Er on Pd's site in Ta2Pd3Se8 in Pbam (site 4g at 0.14 0.28 0) was studied in DD-RSH-CAM (remark: 4f levels left out), where its E(0/+) - E_VBM equals 0.78 eV and its E_CBM - E(0/+) equals 0.47 eV.

A substitutional Ag impurity at the Al site in a-Zr₁₈.₁₈Al₁₈.₁₈O₆₃.₆₄ (mean of the individual site values) was studied in r²SCAN (remark: the same calculation in HSE06 failed its lab check; a learned potential made the glass), where its E(0/+) - E_VBM equals 0.35 eV, its E(−/0) - E_VBM equals 1.36 eV, its E(2−/−) - E_VBM equals 1.72 eV and its E(2−/0) - E_VBM equals 1.54 eV.

Within HSE, a substitutional Mn impurity at the Si site in a-Hf₁₆.₆₇Si₁₆.₆₇O₆₆.₆₇ (mean of the individual site values) (remark: this method failed its lab check; a learned potential made the glass) is found to have an E(0/+) - E_VBM of 1.10 eV, an E_CBM - E(0/+) of 4.84 eV, an E(−/0) - E_VBM of 2.07 eV, an E_CBM - E(−/0) of 3.87 eV, an E(2−/−) - E_VBM of 3.47 eV and an E_CBM - E(2−/−) of 2.47 eV.

Within HSE, Sr vacancy in SrSi7N10 in Pc is found to have an E(2−/−) - E_VBM of 1.30 eV and an E_CBM - E(2−/−) of 4.02 eV.